compound	symmetry	method	result
Li3ScAs2	P-3m1	r²SCAN	minimum lithium–arsenic bond distance d_min 2.48 Å; shortest Li–Li distance 2.59 Å; minimum scandium–arsenic bond distance d_min 2.84 Å
Ti5MoPt4	P4/mmm	r²SCAN	minimum titanium–platinum bond distance d_min 2.70 Å; minimum titanium–molybdenum bond distance d_min 2.73 Å
(VO)2(SeO3)2·5H2O	C2/c	r2SCAN+U+rVV10	minimum hydrogen–oxygen bond distance d_min 0.98 Å; minimum vanadium–oxygen bond distance d_min 1.62 Å; minimum selenium–oxygen bond distance d_min 1.68 Å
TiPt4Zn3	Pmma	r²SCAN	minimum platinum–zinc bond distance d_min 2.68 Å; minimum titanium–platinum bond distance d_min 2.69 Å
AgSnAsS4	Imma	r²SCAN	minimum silver–sulfur bond distance d_min 2.48 Å; minimum tin–sulfur bond distance d_min 2.55 Å; minimum arsenic–sulfur bond distance d_min 2.60 Å
Cu3In2(PO4)4	P21/c	r²SCAN	minimum phosphorus–oxygen bond distance d_min 1.51 Å; minimum copper–oxygen bond distance d_min 1.87 Å; minimum indium–oxygen bond distance d_min 2.08 Å
Li2RaGeS4	I-42m	r²SCAN	minimum germanium–sulfur bond distance d_min 2.22 Å; minimum lithium–sulfur bond distance d_min 2.57 Å; minimum radium–sulfur bond distance d_min 3.23 Å
Sc6SnSi2Se3	C2/m	r²SCAN	minimum scandium–silicon bond distance d_min 2.69 Å; minimum scandium–selenium bond distance d_min 2.72 Å; minimum scandium–tin bond distance d_min 2.84 Å
Mg9GaSn2	P4/mmm	r²SCAN	minimum magnesium–gallium bond distance d_min 3.05 Å; shortest Mg–Mg distance 3.05 Å; minimum magnesium–tin bond distance d_min 3.12 Å
NaYSn2Br8	P2/m	r2SCAN+rVV10	minimum yttrium–bromine bond distance d_min 2.78 Å; minimum tin–bromine bond distance d_min 2.85 Å; minimum sodium–bromine bond distance d_min 2.91 Å
La2AgAu3Ge4	P-4m2	r²SCAN	minimum gold–germanium bond distance d_min 2.51 Å; minimum silver–germanium bond distance d_min 2.65 Å; minimum lanthanum–germanium bond distance d_min 3.40 Å
Sr2In2Bi2Sb	C2/m	r2SCAN+rVV10	minimum indium–antimony bond distance d_min 2.84 Å; minimum indium–bismuth bond distance d_min 3.17 Å; minimum strontium–antimony bond distance d_min 3.22 Å